r2SCAN predicts that CsAlO₂ [Fd3̄m] has a formation enthalpy of -2.77 eV/atom.
PBE gives Y(OH)F₂ [Pna2₁] a crystal density of 4.24 g/cm^3, an energy relative to the most stable decomposition products of 32 meV per atom and a cohesive energy of the solid of 5.48 eV/atom.
PBE gives EuMg2As2 [P-3m1] a crystal density of 4.77 g/cm^3, an energy relative to the most stable decomposition products of -112 meV per atom, a cohesive energy of the solid of 3.14 eV/atom and a DOS at E_F of 0.21 per eV per atom.
r2SCAN gives Na₅Ir₃O₁₂ [P6̄] an average volume per atom of 13.3 Å³/atom.
PBE gives zinc blende GaAs (-4.5% (111) biaxial strain, out-of-plane dimension fixed) a hole effective mass m_h* harmonically averaged over directions of 0.099 m_e, an E(ε) − E(0) of 54.93 meV per atom and an average in-plane normal stress (+ tensile, − compressive) of -8.989 GPa. As measured, unstrained GaAs (F-43m) has a hole mass of 0.5 m_e (averaged).
LDA gives PbZn4Se5 [Imm2] (remark: doubtful) an average electron effective mass of 0.65 m_e.
PBE+D3(BJ) predicts that an atomically thin sheet of BiSb₅Te₉ [Cm] (number of layers: 2) has a cleavage energy E_cl of 0.46 J m⁻².
r2SCAN, of the electrons alone, at long wavelengths predicts that SrSc₂Se₄ [P2/m] has a birefringence δ of 0.424 and a n of 2.551.